First-principles data

A sheet of Sn5S6Se4 [C2/m] (2 layers) was studied in HSE06+D3, where its cleavage energy E_cl equals 0.2 J m-2.

AlCl6Cs2Rb [Fm-3m] was studied in HSE06+BSE, where its binding energy of the lowest zero-momentum exciton equals 1.301 eV and its refractive index at λ = 589 nm from the Bethe–Salpeter equation equals 1.736.

Bi4CaO8Sr [Cm] (-1.2% equibiaxial strain in (100)) was studied in rVV10, where its min. optical phonon freq. at Γ (imag. as negative) equals 36.31 cm-1.

Al4Hf3Pt2 [C2/m] was studied in DFT (r2SCAN), where its formation energy equals -0.8 eV/atom.